formula; symmetry; expt.; theory; result
zirconium titanate (ZrTiO4); P21/c, monoclinic; ZrTiO4 (orthorhombic, Pbcn): density = 5.15 g/cm³ (theoretical density from unit cell); r2SCAN; "energy above the hull (EAH) 60 meV per atom; cohesive energy Ec 7.10 eV/atom; theoretical density 4.85 g/cc"
Li2AgPuBr8; P-1; -; r2SCAN+rVV10; "energy above the hull (EAH) 54 meV per atom; cohesive energy Ec 3.10 eV/atom; theoretical density 4.87 g/cc; formation energy with SOC -1.272 eV/atom"
BiCdCl; Cm, monoclinic; -; r2SCAN+rVV10; "energy above the hull (EAH) 88 meV per atom; cohesive energy Ec 2.36 eV/atom; theoretical density 6.53 g/cc; formation energy with SOC -0.609 eV/atom"
K4SnTe2Se2; Pnma; -; r2SCAN+rVV10; "energy above the hull (EAH) 0.0 meV per atom; cohesive energy Ec 3.07 eV/atom; theoretical density 3.46 g/cc; formation energy with SOC -1.117 eV/atom"